Simulation summary

We ran WC on Pt$_{3}$Ge$_{2}$ (Cmcm) and found that its density of states within about 0.4 eV of the Fermi level is 0.391 states/eV per atom. When beta-NaAlO$_{2}$ is calculated with DFT-r2SCAN, the rms displacement along one axis at 298 K (Na) is 0.109 Å, the rms displacement along one axis at 298 K (Al) is 0.071 Å and the rms displacement along one axis at 298 K (O) is 0.090 Å. When Tl$_{2}$Cu$_{2}$Hf$_{3}$Se$_{8}$ (C2/m) is calculated with r2SCAN+rVV10 shifted to the HSE06 gap, the calculated onset above band gap is 0.14 eV, the onset of direct absorption at 10 per μm is 2.44 eV, the direct absorption at 589 nm is 6.4 per μm and the efficiency of an ideal solar cell 0.5 μm thick by direct absorption is 27.1 %. When Sr$_{6}$Co(CN$_{2}$)$_{2}$N$_{3}$ (P2$_{1}$2$_{1}$2) is calculated with DFT-r2SCAN, the electrons per atom (filled shells, Co 3d) is 7.6, the band centre from the valence band top (filled shells, Co 3d) is -1.77 eV, the electrons per atom (filled shells, C 2p) is 2.0, the band centre from the valence band top (filled shells, C 2p) is -7.40 eV, the electrons per atom (filled shells, N 2p) is 4.4 and the band centre from the valence band top (filled shells, N 2p) is -3.74 eV. When the 2p core orbital of nickel in Ca$_{3}$Ni$_{2}$Ga$_{2}$ (Pbcm) (reference: NiAl, in space group 221) is calculated with DFT-r2SCAN, the binding energy from the Fermi level is 852.12 eV, the binding energy shift is -0.68 eV, the initial state part of the shift is -0.57 eV and the screening part of the shift is -0.10 eV. When Cu2WTe4 (I-42m) is calculated with r2SCAN and r2SCAN+rVV10 (remark: signs depend on the cell's orientation), the ions' part of the Pockels coefficient (r41) is 0.79 pm/V and the ions' part of the Pockels coefficient (r63) is 0.94 pm/V. When Y$_{2}$Sc$_{3}$In$_{2}$N$_{7}$ (R3m) is calculated with RS-DDH+SOC, the calculated band gap is 1.52 eV. When a sheet of NbTi2Mo2S10 (Cm) (2 layers) is calculated with r2SCAN+D3(BJ)-ATM, the density of states within about 0.2 eV of the Fermi level is 0.493 states/eV per atom. When YNbIr$_{2}$Sb$_{2}$ (Pmn2$_{1}$) is calculated with r2SCAN shifted to the HSE06 gap, the refractive index at long wavelengths is 3.86, the electronic permittivity is 14.9, the refractive index at 589 nm is 5.07, the birefringence at long wavelengths is 0.051, the birefringence at 589 nm is 0.118 and the onset of direct absorption at 1 per μm is 2.02 eV. We ran r2SCAN and r2SCAN+rVV10 on ordered Cd$_{0.2}$Zn$_{0.8}$Te (P3m1) and found that its largest Pockels coefficient is 4.71 pm/V, its largest n3r is 102 pm/V and its largest n3r over the permittivity along the field is 9.80 pm/V. We ran DFT-PBEsol on an Ag$_{2}$In(001) slab (Cmcm) (7.2 Å thick) and found that its surface energy is 0.75 J/m². We ran DFT-r2SCAN on Mg$_{2}$Ag$_{8}$Al (Immm) and found that its states at the Fermi level is 0.28 per eV per atom. We ran DFT-r2SCAN on BaAuGa$_{2}$Sn (Imm2) and found that its field gradient Vzz (Ba) is 5.61 ×10²¹ V/m², its field gradient's asymmetry (Ba) is 0.27, its quadrupole coupling size (Ba) is 32.0 MHz, its highest NQR line (Ba) is 16.2 MHz, its field gradient Vzz (Sn) is -12.2 ×10²¹ V/m² and its field gradient's asymmetry (Sn) is 0.20. We ran DFT-r2SCAN on a neutral zinc monovacancy (site 2 of 2) in MgBeZn$_{2}$Te$_{4}$ (P3m1) (32-atom supercell, referenced to the pure elements) (remark: doubtful) and found that its defect formation energy is 2.52 eV. We ran r2SCAN+U on CaLa2VO6 (P21/c) and found that its bulk modulus is 145 GPa. When a CoNiBe$_{2}$(110) slab (Pmc2$_{1}$) is calculated with DFT-r2SCAN, the work function is 4.34 eV.